Computed values

At the DFT-PBE level, K₂NbO₆Ta [No. 123] shows a unit cell volume of 130.2 Å³ and a number of formula units Z of 1.